r²SCAN gives shandite-type Co₃InSnS₂ a unit cell volume (hexagonal axes) of 323.2 Å³ and a number of formula units Z of 3. r²SCAN predicts that PtBe (P4/mmm, tetragonal) has a unit cell volume (Z = 1) of 22.74 Å³. GGA-PBEsol gives YMn₂In (R3m, rhombohedral) (remark: doubtful) a unit cell volume (hexagonal axes, Z = 3) of 232.1 Å³. LDA predicts that MoSeTe (P3m1, trigonal) has a unit cell volume (Z = 4) of 265.5 Å³. r²SCAN predicts that ZrCuSn (Pnma, orthorhombic) has a unit cell volume of 223.6 Å³ and a number of atoms in the cell of 12. LDA+U predicts that Ce₂NiZrO₆ (Fm-3m, cubic) (remark: doubtful) has a unit cell volume (40 atoms) of 490.9 Å³. r²SCAN gives NaLiBa2F6 (P21/c) a unit cell volume (20 atoms) of 279.6 Å³ and a volume per atom of 13.98 Å³. revTPSS predicts that KAlSiO₄ (I-4, tetragonal) has a unit cell volume (Z = 2) of 220.6 Å³ and a volume per atom of 15.76 Å³. r²SCAN gives Ga₂AlBSb₄ (P-42m, tetragonal) a unit cell volume of 208.6 Å³ and a number of atoms in the cell of 8. r²SCAN gives SrLu₂O₄ (strontium lutetium oxide) (Pnma, orthorhombic) a unit cell volume (28 atoms) of 389.5 Å³ and a volume per atom of 13.91 Å³. Tersoff (force field) predicts that Si₃Ge (P-4m2, tetragonal) has a unit cell volume of 82.57 Å³ and a number of formula units Z of 1. r²SCAN+rVV10 gives C₁₃H₁₆N₄O₂ (P-1, triclinic) a unit cell volume of 606.2 Å³ and a number of formula units Z of 2. r²SCAN predicts that cotunnite-type calcium fluoride has a unit cell volume (12 atoms) of 147.2 Å³. MACE-MPA-0 (machine-learned potential) gives h-magnesia a unit cell volume (4 atoms) of 44.95 Å³. PET-OMat-S (machine-learned potential) predicts that TaNiGeSi (Pmn2₁, orthorhombic) has a unit cell volume of 118.7 Å³, a number of formula units Z of 2 and a volume per atom of 14.84 Å³. PET-OMat-S (machine-learned potential) gives Fe₂Co₃Ir₇ (Cmmm, orthorhombic) a unit cell volume (24 atoms) of 316.7 Å³. GGA-PBEsol gives KCdYF₆ (P312, trigonal) a unit cell volume of 166.2 Å³, a number of atoms in the cell of 9 and a volume per atom of 18.47 Å³. r²SCAN+rVV10 predicts that C11H16N3O8P (P-1) has a unit cell volume (78 atoms) of 728.5 Å³. r²SCAN gives CdPo (F-43m) a unit cell volume (Z = 4) of 307.8 Å³. PET-OMat-S (machine-learned potential) gives RuPN (P21/c) a unit cell volume of 141.1 Å³, a number of formula units Z of 4 and a volume per atom of 11.76 Å³. PET-OMAD-S (machine-learned potential) gives La2TiN2Se2 (I4/mmm) a unit cell volume (14 atoms) of 258.8 Å³ and a volume per atom of 18.48 Å³. GFN1-xTB (tight binding) gives ZrTi₃Se₈ (Cm, monoclinic) a unit cell volume (24 atoms) of 474.7 Å³. r²SCAN+rVV10 gives TiHfS₃Se (P3m1, trigonal) a unit cell volume of 129.8 Å³, a number of atoms in the cell of 6 and a volume per atom of 21.64 Å³. r²SCAN predicts that BaGaSe₂ (C2/m, monoclinic) has a unit cell volume (16 atoms) of 571.2 Å³ and a volume per atom of 35.70 Å³.